DFT results

| formula | space group | method | result |
|---|---|---|---|
| 4H-SiC, doped with 10^17 cm⁻³ Ga, grown at 1550 °C with anion share 0.8 | - | VASP (PBEsol with hybrid band edges) | log₁₀ of the hole density in cm⁻³ 14.43; log10 concentration at the solubility limit (at./cm³) 18.06; solute supersaturation Δμ -0.608 eV |
| PbYCuSe2S | Cmcm | r2SCAN meta-GGA | formation energy -1.23 eV per atom |
| CaCuO2 | P4/mmm | r2SCAN+rVV10 | ρ_calc 4.90 g/cc; E_hull (compound itself excluded from the hull) 7 meV atom⁻¹; E_coh per atom 5.07 eV per atom |
| Al4SnS4 | Pa-3 | r2SCAN, of the electrons alone, at long wavelengths | n 2.511; birefringence Δn 0.000 |